crystal; symmetry; case; method; result
cobalt aluminum boride (Co3Al2B2); Cmmm, no. 65; (111) facet, spin-paired calculation; r²SCAN+rVV10; workfunction 4.97 eV
Ag2ZnGeSe3Te; Cm, no. 8; -; PET-OMat-S (machine-learned potential); volume per atom 27.1 Å3/atom
vanadium gold nitride (V2Au3N); P-3m1, no. 164; -; phonons alone in PBEsol, at 300 K; electronic mean free path ℓ at room temperature 13.1 nm
Al7P2As3Sb2; Cm; -; DFT (PBEsol); volume per atom 23.8 Å3/atom